Calculated properties

Within DFT (PBEsol), a (110) slab of OsRu3Si4 (Im-3m) is found to have a surface energy of 1.94 J m-2.
Within r2SCAN meta-GGA, a (010) slab of CuFe2Ge2 (Pmma) is found to have a surface energy of 1.45 J m-2.
Within r2SCAN meta-GGA, a (001) slab of Ti2Ca3O7 (Cmcm) is found to have a surface energy of 1.10 J m-2.
Within r2SCAN+rVV10, a (01-11) slab of 1T-MoS2 (remark: perhaps lowered by a distortion) is found to have a surface energy of 0.30 J m-2.
A (311) slab of Al16Fe7Ti6 (Fm-3m) was studied in r2SCAN meta-GGA, where its surface energy equals 2.02 J m-2.
The (110) surface of half-Heusler ErNiSb (F-43m) (4.4 Å film) was studied in DFT (PBEsol), where its surface energy equals 1.19 J m-2.
A (110) slab of Heusler InCu2Lu was studied in r2SCAN meta-GGA, where its surface energy equals 1.40 J m-2.
A (111) slab of ThAl2SrO6 (P4/mmm) was studied in r2SCAN meta-GGA (remark: may be polar), where its surface energy equals 4.50 J m-2.
A (114) slab of WTa3 (Immm) was studied in r2SCAN meta-GGA, where its surface energy equals 3.14 J m-2.
Within r2SCAN+D4, a (01-18) slab of GaSeI (R3m) (remark: may be polar) is found to have a surface energy of 0.36 J m-2.
A (310) slab of Fe5B2 (C2/c) was studied in r2SCAN+rVV10, where its surface energy equals 2.90 J m-2.
A (51-1) slab of WTa10 (C2/m) (terminated by WTa10 over WTa10) was studied in r2SCAN meta-GGA, where its surface energy equals 2.65 J m-2.
A (11-20) slab of ordered Ba0.5Sr0.5F (R-3m) (11.0 Å thick) was studied in r2SCAN meta-GGA, where its surface energy equals 0.41 J m-2.
Within r2SCAN meta-GGA, a (01-18) slab of BiAlCdTe (R3m) is found to have a surface energy of 0.37 J m-2.
Within r2SCAN meta-GGA, a (10-10) slab of NiFe2 (P-3m1) is found to have a surface energy of 2.37 J m-2.
Within SevenNet-0 (machine-learned potential), the (11-20) surface of VCo2NiSi5 (P3m1) (3.8 Å film) is found to have a surface energy of 1.45 J m-2.